First-principles data

ZnMnAsO6 (space group P-31c) was studied in r2SCAN+U, where its mass density equals 5.44 g/cm3.

In₂Ir₂Fe₂TiZr (space group P4̄m2) (with the lattice vectors of ZrTiFe₂Ir₂Al₂) was studied in HLE17, where its calculated energy gap equals 0.00 eV.

CaMnPF (space group P4/nmm) was studied in HSE06 with independent particles, at long wavelengths, where its long-wavelength birefringence in the independent-particle approximation with HSE06 bands equals 0.302 and its HSE06 independent-particle refractive index in the long-wavelength limit equals 2.56.

a β-Al₀.₅In₀.₂₅Ga₁.₂₅O₃/β-Ga₂O₃ heterostructure on a (010) β-Al₀.₂₅In₀.₂₅Ga₁.₅O₃ substrate was studied in a dielectric-dependent hybrid + SOC, where its conduction band offset of β-Ga₂O₃ with respect to β-Al₀.₅In₀.₂₅Ga₁.₂₅O₃ equals -0.246 eV, its calculated Eg(β-Al₀.₅In₀.₂₅Ga₁.₂₅O₃) equals 5.11 eV and its calculated Eg(β-Ga₂O₃) equals 4.92 eV.

BaFe2C2 (space group I4/mmm) was studied in SOGGA, where its DOS within ~0.2 eV of EF equals 0.662 states/eV per atom, its Voigt–Reuss–Hill shear modulus equals 72.51 GPa, its polycrystalline Young's modulus (Hill) equals 184.3 GPa, its elastic constant C11 equals 297.0 GPa, its elastic constant C12 equals 104.4 GPa and its elastic constant C13 equals 67.71 GPa.

Within r²SCAN, OsYGeSi (space group P2₁/m) is found to have an ε′(633 nm) of 8.5 and an imaginary relative permittivity (2nk) at 633 nm of 13.

In the lab, Rh3Th7 (P63mc) shows a formation enthalpy of -757.3 kJ/mol (hexagonal, 298 K). Within MS2, Rh₃Th₇ (space group P6₃mc) is found to have a formation energy per atom of -0.52 eV/atom.

Within r²SCAN, Sc6Cu2Ag (space group Immm) is found to have a formation energy per atom of -0.16 eV/atom.

Within r2SCAN with hybrid band edges, a-Ge₀.₈Mg₀.₂O₁.₈ on GaN (remark: a learned potential made the glass) is found to have a valence-edge offset (barrier for holes from GaN into Ge₀.₈Mg₀.₂O₁.₈) of 1.786 eV.

Within r2SCAN+U shifted to the HSE06 gap, UBrF₂ (space group Cmcm) is found to have a direct absorption edge (α = 1 μm⁻¹) of 3.36 eV, a calculated optical absorption onset relative to Eg of 0.10 eV, a direct absorption edge (α = 10 μm⁻¹) of 4.49 eV, an α_direct at λ = 589 nm of 0.00 per μm and a η_max of an ideal 0.5 μm thick solar cell (direct transitions only) of 1.9 %.

Within r²SCAN, Fe₂CaSr₄O₆S₂ (space group P4̄m2) is found to have a maximum sphere-projected spin moment of 3.62 μB and an energy difference E_non-AM − EAM between the most stable non-altermagnetic and altermagnetic orders of -245 meV per magnetic atom.

V₃CrSe₆ (space group P1̄) (at a temperature of 300 K) was studied in r²SCAN, where its upper cut-off frequency enclosing 50% of the integrated spectral thermal conductivity κ(ω) equals 49 cm^-1 and its upper cut-off frequency enclosing 90% of the integrated spectral thermal conductivity κ(ω) equals 134 cm^-1.

Ag₃K₃As₂ (space group R3̄m) was studied in HSE, where its ion-clamped dielectric constant equals 7.01, its refractive index n equals 2.65, its n_max − n_min equals 0.299, its optical reflectivity at photon energies below Eg equals 0.204 and its optical polarizability equals 34.2 Å³ per formula unit.

the tetragonal Zr₃GeO₈ (001)/t-HfO₂ (001) interface was studied in r2SCAN+rVV10 with HSE06 band edges, where its valence band offset of Zr₃GeO₈ with respect to HfO₂ equals 0.00 eV and its conduction band offset of Zr₃GeO₈ with respect to HfO₂ equals -0.59 eV.

Experiment gives unstrained SnTe (Fm-3m) a refractive index of 6.5 (at 1000 nm, 298 K). Within r²SCAN, NaCl-type SnTe (under uniaxial strain of +1.5% in the [111] direction) is found to have an optical reflectivity at a wavelength of 589 nm of 72.22 %, a refractive index at a wavelength of 589 nm of 2.975, an imaginary part of the refractive index at 589 nm of 5.200, a refractive index at a wavelength of 193 nm of 1.550 and an imaginary part of the refractive index at 193 nm of 1.662.

Within r2SCAN+U, Al₂CuO₄ (space group P4₂/mcm) is found to have an energy of the lowest non-altermagnetic order relative to the lowest altermagnetic order of -0.4 meV per magnetic atom.

Within r2SCAN+rVV10, C₁₂H₁₂BN₈O₄PbRe (space group P1̄) is found to have a bulk modulus B of 16 GPa.

Conduction electrons in ZnGeAsP (space group R3m) was studied in r2SCAN + SOC (remark: The undoped crystal's own electrons and holes change the coefficient by 10 μV/K or more up to 10¹⁹ per cm³ at 300 K, up to 10²⁰ at 600 K and up to 10²⁰ at 900 K, and the second set's often at heavier doping and lower temperature too. Those values hang on the overlap, and on giving electrons and holes the same relaxation time. r2SCAN can close a real gap. HSE06 gives these bands a gap of 0.04 eV), where its thermopower at room temperature for a doping level of 1e+18 cm⁻³ equals -77 uV/K, its thermopower at room temperature for a doping level of 1e+19 cm⁻³ equals -101 uV/K, its thermopower at room temperature for a doping level of 1e+20 cm⁻³ equals -106 uV/K and its thermopower at room temperature for a doping level of 1e+21 cm⁻³ equals -26 uV/K.

Na4Sn4(C2O4)3F6 (space group P-1) was studied in r²SCAN, where its ΔE(VB1–VB2) equals 0.40 eV.

ZnIrMnTa (space group I4̄m2) was studied in r²SCAN, where its worst-axis ρ0λ equals 329 ×10⁻¹⁶ Ω m².

CsCr5Se8 (space group C2/m) (at 300 K) was studied in r²SCAN, where its upper cut-off frequency enclosing 50% of the integrated spectral thermal conductivity κ(ω) equals 55 cm^-1 and its upper cut-off frequency enclosing 90% of the integrated spectral thermal conductivity κ(ω) equals 118 cm^-1.

C10H14GeN6O4 (space group C2/c) was studied in HSE, where its calculated minimum vertical gap between the valence and conduction bands equals 4.03 eV and its bandgap calculated with spin–orbit coupling (SOC) equals 3.96 eV.

TlAg₇Se (space group P4/nmm) was studied in a learned potential, on a structure that the potential relaxed and DFT didn't, where its V_MLIP (MLIP-relaxed geometry, not DFT-relaxed) equals 19.08 Å^3/atom, its MLIP formation energy (MLIP-relaxed structure, no DFT relaxation) equals -0.068 eV/atom and its MLIP energy above competing phases (MLIP-relaxed structure, no DFT relaxation) equals 18 meV atom⁻¹.

Within GGA-PBEsol, Ca₃SrGe₄ (space group Cm) is found to have a frequency of the lowest Γ-point optical mode (negative values denote imaginary frequencies) of 86.93 cm^-1.

Fe₂CsS₃ (space group Cmcm) was studied in r2SCAN+rVV10, where its Cs a-axis RMS displacement at 298 K equals 0.141 Å, its root mean square displacement (RMSD) of Cs along the crystallographic b axis at 298 K equals 0.154 Å, its rms vibrational amplitude of cesium in the c direction at 298 K equals 0.138 Å, its Fe a-axis RMS displacement at 298 K equals 0.112 Å, its root mean square displacement (RMSD) of Fe along the crystallographic b axis at 298 K equals 0.138 Å and its rms vibrational amplitude of iron in the c direction at 298 K equals 0.089 Å.

Sr2ZnAsN (space group P21/m) was studied in r²SCAN, where its elastic stiffness C11 equals 101 GPa, its elastic stiffness C12 equals 32.5 GPa, its elastic stiffness C13 equals 34.7 GPa, its elastic stiffness C22 equals 139 GPa, its elastic stiffness C23 equals 25.7 GPa and its elastic stiffness C33 equals 91.7 GPa.

Experiment gives NbKO3 (orthorhombic, Amm2) a bulk modulus of 143 GPa (300 K, isothermal, Murnaghan fit to 12 GPa, high-pressure X-ray diffraction). cubic perovskite NbKO₃ was studied in r2SCANh, where its bulk modulus B equals 203 GPa.

The F_O defect in SrZrP₂O₈ (space group P1̄) (Wyckoff 2i, x = 0.31, y = 0.9, z = 0.58, growth conditions giving the defect its lowest formation energy) was studied in r2SCAN with HSE06 band edges, where its ΔEf(q = +1) with the Fermi energy at the VBM equals -2.21 eV and its ΔEf(q = -1) with the Fermi energy at the VBM equals 6.74 eV.

SnCrBiO₆ (space group P4₂nm) was studied in r2SCAN+U, where its Cr–O nearest-neighbor distance equals 1.99 Å, its Sn–O nearest-neighbor distance equals 2.05 Å and its Bi–O nearest-neighbor distance equals 2.10 Å.

Ru₆Nb₂B (space group Fm3̄m) was studied in r²SCAN (remark: metallic, and in good metals electrons carry most of the heat), where its electron thermal conductivity ke at room temperature (WF law) equals 40 W m⁻¹ K⁻¹, its Pugh's ratio B/G equals 2.04, its vl equals 6.66 km s⁻¹, its S-wave velocity VS equals 3.63 km s⁻¹, its average sound velocity equals 4.04 km s⁻¹, its θD equals 503 K and its κ_min equals 1.4 W m⁻¹ K⁻¹.

Within HSE, RuPuRbO₆ (space group Imma) is found to have a calculated energy gap of 1.55 eV.

Hf on Al's site next to Hf on Al's site in wurtzite AlN (space group P63mc) was studied in r²SCAN, where its lowest energy found relative to the nearest-neighbour configuration for defects 4.37 Å apart in charge state +2 equals -0.20 eV.